Simulation summary

## tetradymite-type Bi2Te2Se, europium substitutional on bismuth
r2SCAN+rVV10 with HSE06 band edges results
remark: further charges may be stable
(0/-) level relative to the valence band maximum: 0.29 eV
(0/-) level's depth below the conduction band minimum: 0.42 eV

## Sc2(CN2)3 (R-3c), scandium self-interstitial
r2SCAN with HSE06 band edges results
remark: further charges may be stable
(-/3-) level relative to the valence band maximum: 3.89 eV
(-/3-) level's depth below the conduction band minimum: 0.77 eV

## cristobalite-type BAsO4, boron antisite on the arsenic site
r2SCAN with HSE06 band edges results
remark: further charges may be stable
(0/-) level relative to the valence band maximum: 2.64 eV
(0/-) level's depth below the conduction band minimum: 4.22 eV
(-/2-) level relative to the valence band maximum: 3.74 eV
(-/2-) level's depth below the conduction band minimum: 3.12 eV

## Pb(OH)I (Pnma), oxygen-site vacancy
r2SCAN with HSE06 band edges results
(2+/0) level relative to the valence band maximum: 1.28 eV
(2+/0) level's depth below the conduction band minimum: 2.40 eV
(0/2-) level relative to the valence band maximum: 3.35 eV
(0/2-) level's depth below the conduction band minimum: 0.33 eV

## AgBSe2 (I-42d), selenium antisite on the boron site
r2SCAN with HSE06 band edges results
remark: further charges may be stable
(0/-) level relative to the valence band maximum: 0.85 eV
(0/-) level's depth below the conduction band minimum: 1.77 eV
(-/2-) level relative to the valence band maximum: 1.64 eV
(-/2-) level's depth below the conduction band minimum: 0.98 eV
(2-/3-) level relative to the valence band maximum: 2.01 eV
(2-/3-) level's depth below the conduction band minimum: 0.61 eV

## lithium niobate-type MgTiO3, niobium substitutional on titanium
r2SCAN with HSE06 band edges results
(+/0) level relative to the valence band maximum: 4.35 eV
(+/0) level's depth below the conduction band minimum: 0.76 eV

## RbCdCl3 (Pnma), chlorine-site vacancy, Wyck. 4c, x/a = 0.33, y/b = 0.25, z/c = 0.5
r2SCAN+rVV10 with HSE06 band edges results
(+/-) level relative to the valence band maximum: 3.67 eV
(+/-) level's depth below the conduction band minimum: 1.45 eV

## brannerite-type MgV2O6 (C2/m), N on O's site, site 4i at 0.31 0 0.44
r2SCAN with HSE06 band edges results
(3+/2+) level relative to the valence band maximum: 1.67 eV
(3+/2+) level's depth below the conduction band minimum: 2.49 eV